Compound  Symmetry  Theory  Result
Li9Cu5Si5  I-4, no. 82  GGA-PBEsol  unit cell volume (38 atoms) 468.5 Å³
InSCl  R3m, no. 160  rev-vdW-DF2  unit cell volume (hexagonal axes) 249.1 Å³; number of atoms in the cell 9
V3Se2  I4/mmm, no. 139  HSE06+D3(BJ)  unit cell volume (Z = 2) 148.4 Å³
Eu2Zn4Si3Ge  Amm2  MACE-MPA-0 (machine-learned potential)  unit cell volume 375.9 Å³; number of atoms in the cell 20
Ti3MoB2  Amm2  r²SCAN  unit cell volume 149.2 Å³; number of formula units Z 2
Si3C2Sn  P3m1, no. 156  r²SCAN  unit cell volume 183.1 Å³; number of atoms in the cell 12; volume per atom 15.26 Å³
Zr2RuHg  P4/mmm, no. 123  GGA-PBEsol  unit cell volume (4 atoms) 75.70 Å³
Fe7Al12  P-1, no. 2  r²SCAN  unit cell volume 257.4 Å³; number of formula units Z 1
BaCdCl4  I41/a  r2SCAN+rVV10  unit cell volume (24 atoms) 702.2 Å³
Ga3AlNAs3  Pmm2, no. 25  PET-MAD-S 1.6 (machine-learned potential)  unit cell volume 155.7 Å³; number of atoms in the cell 8
gamma-copper iodide  F-43m, no. 216  GGA-PBEsol  unit cell volume (8 atoms) 209.5 Å³
K2SnBr6  P21/c  r²SCAN  unit cell volume 606.8 Å³; number of atoms in the cell 18
Pb3ZrTi2O9  P4/mmm, no. 123  r²SCAN  unit cell volume 193.5 Å³; number of atoms in the cell 15
Ba2GeTe5  Cm, no. 8  HSE  unit cell volume (Z = 2) 617.3 Å³
Ba2Cu2HfSe4S  Cm, no. 8  MACE-MPA-0 (machine-learned potential)  unit cell volume 506.6 Å³; number of formula units Z 2
Lu6AsS4  Cmcm, no. 63  PET-OMAD-S (machine-learned potential)  unit cell volume 875.6 Å³; number of atoms in the cell 44
ScInTa2O8  P2  SevenNet-l3i5 (machine-learned potential)  unit cell volume (12 atoms) 147.2 Å³
La4Sb2PSe  P2/m, no. 10  r2SCAN+rVV10  unit cell volume 249.6 Å³; number of formula units Z 1
Nb2Se5  Pmmn, no. 59  HSE06+D3(BJ)  unit cell volume (Z = 2) 420.6 Å³
TiW  Cmmm, no. 65  GGA-PBEsol  unit cell volume (4 atoms) 62.48 Å³
Rb4Mg3Hg3Te8  P-1, no. 2  r2SCAN+rVV10  unit cell volume 1293 Å³; number of formula units Z 2
Co2AgSb4  R-3m, no. 166  HSE  unit cell volume (hexagonal axes) 416.9 Å³; number of atoms in the cell 21
Co2NiRu5  I4/mmm, no. 139  GGA-PBEsol  unit cell volume (16 atoms) 195.5 Å³; volume per atom 12.22 Å³
cubic cadmium telluride  -  optB88-vdW  unit cell volume (Z = 4) 293.4 Å³